Computed values

formula & space group & method & remark & result \\
\hline
CaBO2(OH) & P21 & r2SCAN meta-GGA & - & volume of the unit cell 128.5 Å³; number of formula units Z 2 \\
CrMoN2 & P-3m1 & DFT (PBE) & doubtful & conventional cell volume 36.58 Å³; number of atoms in the cell 4 \\
CsLaS2 & R-3m & r2SCAN meta-GGA & - & conventional cell volume (hexagonal axes) 394.9 Å³; number of atoms in the cell 12 \\
AgC4N3 & Ima2 & HSE06+D3 & - & unit cell volume 514.8 Å³; number of formula units Z 4; volume per atom 16.09 Å³ \\
Nb2MoO8 & Cmm2 & WC & - & unit cell volume 306.9 Å³; number of formula units Z 2; volume per atom 13.95 Å³ \\
GaAl3N4 & Pmm2 & r2SCAN meta-GGA & - & unit cell volume 85.25 Å³; number of formula units Z 1 \\
Mn2FeCo & I4/mmm & MACE-MPA-0 (machine-learned potential) & - & unit-cell volume (8 atoms) 87.49 Å³ \\
Zr4Ir7Ga6 & Im-3m & r2SCAN meta-GGA & - & cell volume V (Z = 2) 547.1 Å³ \\
CoNi3B2 & Fmm2 & PET-OMat-S (machine-learned potential) & - & unit-cell volume (Z = 4) 208.4 Å³ \\
CaMgPd2Al2 & P-3m1 & GAM & doubtful: it relaxed to a cell whose proportions differ from the given one's by over 8% & cell volume V 107.3 Å³; number of formula units Z 1; volume per atom 17.88 Å³ \\
LaPt3As & P4/nmm & r2SCAN+rVV10 & - & volume of the unit cell 190.9 Å³; number of atoms in the cell 10 \\
ScAlO3 perovskite & Pnma & HSE06 hybrid DFT & - & volume of the unit cell 185.0 Å³; number of atoms in the cell 20 \\
Rb3ReO5 & P21/c & r2SCAN0 & - & cell volume V 785.5 Å³; number of atoms in the cell 36 \\
MgZn3S2Se2 & P3m1 & PET-OMAD-S (machine-learned potential) & - & unit cell volume (8 atoms) 172.7 Å³ \\
ordered AlSb0.75P0.25 & Imma & r2SCAN meta-GGA & - & conventional cell volume 907.0 Å³; number of atoms in the cell 32; volume per atom 28.34 Å³ \\
Ti3Pb & Pm-3m & r2SCAN meta-GGA & - & unit cell volume 74.07 Å³; number of atoms in the cell 4 \\
La3Pt6Cu2Au & C2/m & r2SCAN meta-GGA & - & unit cell volume 452.3 Å³; number of formula units Z 2 \\
Mg4Zn3O7 & R-3m & DFT (PBE) & - & unit cell volume (hexagonal axes) 413.8 Å³; number of atoms in the cell 42 \\
LuAlO3 & R3c & SevenNet-l3i5 (machine-learned potential) & - & volume of the unit cell (hexagonal axes, 30 atoms) 309.5 Å³ \\
B2 TiOs & Pm-3m & HSE06 hybrid DFT & - & volume of the conventional unit cell (2 atoms) 28.94 Å³ \\
Hg2PdF6 & P42/mnm & r2SCAN meta-GGA & - & unit cell volume 283.9 Å³; number of formula units Z 2 \\
InAl2N3 & P3m1 & TPSS & - & unit cell volume (Z = 1) 73.46 Å³; volume per atom 12.24 Å³ \\
Sr3Al2Sn2 & Immm & r2SCAN meta-GGA & - & unit cell volume (14 atoms) 446.9 Å³; volume per atom 31.92 Å³ \\
Mg3Sc2UN6 & C2/m & r2SCAN meta-GGA & - & unit cell volume 277.0 Å³; number of atoms in the cell 24 \\